{"formula": "CdAlSbSe", "sg": "Pca21", "xc": "r2SCAN+rVV10", "total magnetic moment per formula unit [μB]": 0.00}
{"formula": "Fe3CoAs2", "sg": "P4mm", "xc": "DFT-r2SCAN", "magnetic moment per formula unit [μB]": 0.00}
{"formula": "lead hafnium oxide", "sg": "R-3c", "xc": "DFT-r2SCAN", "total magnetic moment [μB per formula unit]": 0.00}
{"formula": "Pr3Si2O7Cl3", "sg": "P21", "xc": "r2SCAN+rVV10", "remark": "4f moments left out", "magnetic moment per formula unit [μB]": 0.00}
{"formula": "LaCuSbO", "sg": "P4/nmm", "xc": "r2SCAN+rVV10", "total spin moment [μB per formula unit]": 0.00}
{"formula": "NbMnSe5", "sg": "P21/m", "xc": "BEEF-vdW", "remark": "not the ground state", "net magnetic moment [μB/formula unit]": 3.59}
{"formula": "AlO(CO3)", "sg": "Ama2", "xc": "r2SCAN+rVV10", "total magnetic moment per formula unit [μB]": 0.00}
{"formula": "Cs2NiF5", "sg": "P4/mmm", "xc": "DFT-HSE06", "magnetic moment [μB/formula unit]": 0.00}
{"formula": "Co4PdRu3", "sg": "P-6m2", "xc": "OFR2", "remark": "not the ground state", "magnetic moment per formula unit [μB]": 6.80}
{"formula": "YCoAg", "sg": "Cmcm", "xc": "DFT-r2SCAN", "total spin moment [μB/formula unit]": 0.00}
{"formula": "Zn16Sn16BiAs8P23", "sg": "P2", "xc": "r2SCANh", "magnetic moment per formula unit [μB]": 0.00}
{"formula": "BaMnS4", "sg": "I-42d", "xc": "DFT-r2SCAN", "magnetic moment [μB/formula unit]": 0.00}